Calculated properties

The N self-interstitial (N_i) in a-Si3N4 (mean over sites) was studied in HSE06 (remark: this method missed its lab check in oxides; a learned potential made the glass), where its vertical transition level (+1 → 0) relative to the valence band maximum equals 2.62 eV, its EC − Et, vertical transition +1 → 0 equals 1.68 eV, its vertical transition level (0 → -1) relative to the valence band maximum equals 2.84 eV, its EC − Et, vertical transition 0 → -1 equals 1.37 eV, its vertical transition level (-2 → -3) relative to the valence band maximum equals 3.23 eV and its EC − Et, vertical transition -2 → -3 equals 0.92 eV.